Computed values

When CdZnO2 (space group P3m1) is calculated with PET-OMAD-S (machine-learned potential), the unit cell volume (4 atoms) is 55.40 Å³ and the volume per atom is 13.85 Å³.